ZnInGaO4 (IGZO) (R3m, #160), O self-interstitial; r2SCAN with HSE06 band edges; E(0/+) - E_VBM: 1.23 eV; E_CBM - E(0/+): 1.78 eV; E(2−/0) - E_VBM: 2.61 eV; E_CBM - E(2−/0): 0.40 eV
hexagonal lanthanum(III) oxide (P-3m1, #164), Hf-for-La substitution adjacent to a N-for-O substitution; PBE0 (remark: Hf_La–N_O(+5) may not be converged); E(3+/5+) - E_VBM: 1.96 eV
HfZrO4 (Pc), Al on Hf's site next to La on Zr's site, an ordered alloy; DFT-r2SCAN (remark: the host may rearrange around Al_Hf–La_Zr(+1); a lower state of Al_Hf–La_Zr(+1) may be missing; Al_Hf–La_Zr(0) can rearrange into a lower defect; the host may rearrange around Al_Hf–La_Zr(0); Al_Hf–La_Zr can rearrange into a lower defect); E(0/+) - E_VBM: 0.26 eV
defect chalcopyrite ZnGa2Te4 (I-4), Zn vacancy; DFT-HSE06; E(2−/−) - E_VBM: 0.63 eV; E_CBM - E(2−/−): 1.17 eV
HgZnSe2 (I-42d, #122), Hg self-interstitial; DFT-HSE06 (remark: further charges may be stable); E(+/2+) - E_VBM: 0.98 eV; E_CBM - E(+/2+): 0.02 eV; E(0/+) - E_VBM: 1.00 eV; E_CBM - E(0/+): 0.00 eV
Sr3Ga2P4 (C2/c, #15), antisite Ga on the P sublattice, site 8f at 0.12 0.32 0.02; DFT-HSE06; E(+/2+) - E_VBM: 0.20 eV; E_CBM - E(+/2+): 1.58 eV; E(0/+) - E_VBM: 0.35 eV; E_CBM - E(0/+): 1.43 eV; E(−/0) - E_VBM: 0.70 eV; E_CBM - E(−/0): 1.08 eV
polar orthorhombic hafnium dioxide (Pca21, #29), Mg-for-Hf substitution adjacent to a Mg-for-Hf substitution; DFT-r2SCAN (remark: Mg_Hf–Mg_Hf(-4) may not be converged); E(4−/2−) - E_VBM: 1.14 eV
Na2Ba2UO2S4 (P-1, #2), Na-site vacancy; DFT-HSE06 (remark: further charges may be stable); E(−/0) - E_VBM: 0.43 eV; E_CBM - E(−/0): 2.13 eV
Sr3GaN3 (P63/m, #176), Li-for-Sr substitution; DD-RSH-CAM; E(−/0) - E_VBM: 0.91 eV; E_CBM - E(−/0): 0.83 eV
AlVO4 (C2/m), Ni on V's site; r2SCAN with HSE06 band edges (remark: further charges may be stable); E(+/2+) - E_VBM: 1.15 eV; E_CBM - E(+/2+): 2.72 eV; E(0/+) - E_VBM: 1.40 eV; E_CBM - E(0/+): 2.47 eV
PrHo3S6 (P21/m, #11), Mg-for-Pr substitution; DD-RSH-CAM (remark: 4f levels left out); E(−/+) - E_VBM: 0.80 eV; E_CBM - E(−/+): 1.29 eV
AgGaGeS4 (silver gallium germanium sulfide) (I-4, #82), antisite Ga on the Ge sublattice; DFT-HSE06 (remark: further charges may be stable); E(0/+) - E_VBM: 0.07 eV; E_CBM - E(0/+): 3.00 eV; E(−/0) - E_VBM: 0.43 eV; E_CBM - E(−/0): 2.65 eV
rhombohedral bismuth(III) iodide, La-for-Bi substitution; r2SCAN+rVV10 with HSE06 band edges (remark: further charges may be stable); E(2−/0) - E_VBM: 2.83 eV; E_CBM - E(2−/0): 0.25 eV
Sr2TaN3 (Cmc21), N vacancy, site 8b at 0.14 0.2 0.53; DD-RSH-CAM (remark: further charges may be stable); E(+/2+) - E_VBM: 0.89 eV; E_CBM - E(+/2+): 2.99 eV; E(0/+) - E_VBM: 3.26 eV; E_CBM - E(0/+): 0.61 eV; E(−/0) - E_VBM: 3.76 eV; E_CBM - E(−/0): 0.11 eV
CoNbO4 (C2/m, #12), N-for-O substitution, site 4i at 0.26 0 0.64; DFT-HSE06; E(0/+) - E_VBM: 0.43 eV; E_CBM - E(0/+): 2.94 eV; E(−/0) - E_VBM: 1.78 eV; E_CBM - E(−/0): 1.58 eV
Ag2MgSiSe3S (Cm, #8), Se-site vacancy, site 2a at 0.66 0 0.25; r2SCAN with HSE06 band edges; E(0/2+) - E_VBM: 0.45 eV; E_CBM - E(0/2+): 1.46 eV; E(−/0) - E_VBM: 1.44 eV; E_CBM - E(−/0): 0.47 eV
Sr2CaO3 (P-3m1, #164), H interstitial; DFT-HSE06; E(−/+) - E_VBM: 3.57 eV; E_CBM - E(−/+): 1.30 eV
TlNdS2 (R-3m, #166), Tl self-interstitial; r2SCAN+rVV10 with HSE06 band edges (remark: further charges may be stable; 4f levels left out); E(0/+) - E_VBM: 1.41 eV; E_CBM - E(0/+): 0.75 eV
CsNaTe (P4/nmm, #129), Te self-interstitial; r2SCAN+rVV10 with HSE06 band edges (remark: further charges may be stable); E(2−/0) - E_VBM: 2.26 eV; E_CBM - E(2−/0): 0.64 eV
BaSnF6 (R-3), interstitial Sn; r2SCAN with HSE06 band edges (remark: further charges may be stable); E(2+/4+) - E_VBM: 3.28 eV; E_CBM - E(2+/4+): 4.57 eV; E(0/2+) - E_VBM: 5.20 eV; E_CBM - E(0/2+): 2.65 eV
MgZn3S4 (P-43m), Li on Mg's site; r2SCAN with HSE06 band edges; E(−/0) - E_VBM: 0.58 eV; E_CBM - E(−/0): 2.99 eV
PdP2 (C2/c), interstitial H; r2SCAN with HSE06 band edges; E(0/+) - E_VBM: 0.86 eV; E_CBM - E(0/+): 0.14 eV
AgI3O8 (Pnc2, #30), O-site vacancy, site 4c at 0.08 0.25 0.41; DFT-HSE06 (remark: further charges may be stable); E(0/2+) - E_VBM: 1.16 eV; E_CBM - E(0/2+): 2.57 eV
GeSb4S7 (P21/m), Ni on Ge's site; DFT-HSE06; E(−/0) - E_VBM: 1.17 eV; E_CBM - E(−/0): 0.46 eV
Ba2TiS4 (Pnma, #62), H interstitial; DD-RSH-CAM; E(0/+) - E_VBM: 2.13 eV; E_CBM - E(0/+): 1.45 eV; E(−/0) - E_VBM: 2.59 eV
galena (lead sulphide) (Fm-3m, #225), H interstitial; r2SCAN+rVV10 with HSE06 band edges; E(−/+) - E_VBM: 0.69 eV; E_CBM - E(−/+): 0.12 eV
CdGaSbSe (R3m), Si on Ga's site; DD-RSH-CAM; E(0/+) - E_VBM: 1.14 eV; E_CBM - E(0/+): 0.00 eV
C28H20Br2HgN8O2 (P-1, #2), Br-site vacancy; DFT-HSE06; E(−/+) - E_VBM: 1.33 eV; E_CBM - E(−/+): 1.16 eV
θ-aluminium oxide, Al-site vacancy adjacent to the H interstitial; PBE0 (remark: v_Al–H_i(-4) may not be converged); E(4−/2−) - E_VBM: 6.69 eV
GaAlSb2 (R3m, #160), Mg-for-Al substitution; DFT-HSE06; E(−/0) - E_VBM: 0.03 eV; E_CBM - E(−/0): 1.02 eV
cubic scandium(III) oxide (Ia-3, #206), Si-for-Sc substitution adjacent to the H interstitial; DFT-r2SCAN; E(0/2+) - E_VBM: 2.93 eV; E(2−/0) - E_VBM: 4.65 eV
orthorhombic barium carbonate (Pnma, #62), Na-for-Ba substitution; DFT-HSE06 (remark: further charges may be stable); E(−/0) - E_VBM: 0.69 eV; E_CBM - E(−/0): 5.58 eV